Calculated properties

KOCN (R3m); r²SCAN; unit cell volume (hexagonal axes) 237.7 Å³; number of atoms in the cell 12
RuCoSi2 (P21); GGA-PBEsol; unit cell volume 94.98 Å³; number of formula units Z 2
CrTiP4 (Pnnm, no. 58); GGA-PBE; unit cell volume (24 atoms) 332.9 Å³
HfSiSe (P4/nmm, no. 129); GGA-PBEsol; unit cell volume 105.2 Å³; number of formula units Z 2
Ta2O3F3 (C2/c, no. 15); r²SCAN; unit cell volume 497.0 Å³; number of formula units Z 4
AlB2 (P6/mmm, no. 191); GGA-PBEsol; unit cell volume (3 atoms) 25.42 Å³
Pd5CaGe2 (I4/mmm, no. 139); r²SCAN; unit cell volume (16 atoms) 259.7 Å³; volume per atom 16.23 Å³
GaSr2Ba (P4mm, no. 99); PET-OMAD-S (machine-learned potential); unit cell volume (4 atoms) 164.9 Å³